With r2SCAN, we obtain for Na₂FeSnO₄ (sodium iron tin oxide) (Pmn2₁) (remark: another spin order may be lower) a magnetic moment of 4.10 μB/formula unit.

Calculations on Rb2LiSi4As5Te2 (Cmc21) with LDA yield a total magnetic moment of 0.00 μB/formula unit.

With r2SCAN+U, we obtain for hexagonal perovskite barium nickelate a magnetic moment per formula unit of 0.00 μB.

With PBEsol, we obtain for rocksalt chromium nitride (remark: not the ground state) a total spin moment per formula unit of 1.86 μB.

Calculations on CoFeO₂ (cobalt iron oxide) (P2₁/m) with r2SCAN yield a net magnetic moment of 0.00 μB/formula unit.

Calculations on Mg7MnSc16O32 (P-43m) with r2SCAN0 (remark: the magnetic order is undecided) yield a net moment per formula unit of 5.00 μB.

With rVV10, we obtain for VSCl (C2/m) a total spin moment of 0.45 μB per formula unit.

Calculations on La₂GaGe₂ (lanthanum gallium germanide) (C2/c) with r2SCAN yield a total spin moment of 0.55 μB/formula unit.

With r2SCAN, we obtain for Hf₂PbB (hafnium lead boride) (P6₃/mmc) a magnetic moment per formula unit of 0.00 μB.

With EV93, we obtain for Cr5Al (P4/mmm) (remark: doubtful; another spin order may be lower) a total magnetic moment of 2.84 μB per formula unit.

Calculations on KSmSe₂ (potassium samarium selenide) (R3̄m) with PBEsol (remark: other calculations of this phase find no net moment) yield a magnetic moment of 5.0 μB per formula unit.

With r2SCAN+rVV10, we obtain for InAlNbSe5 (P-1) (remark: the magnetic order is undecided) a magnetic moment of 0.92 μB per formula unit.